Simulation summary

r²SCAN with HSE06 band edges gives erbium on gallium antimonide (100) (remark: this method failed a lab check: a barrier's change between two contacts on one III–V crystal; this method failed a lab check: a barrier's change between two nitrides or other such compounds on Si or Ge; 4f levels left out) an electron barrier height of 0.10 eV and a hole barrier height of 0.44 eV.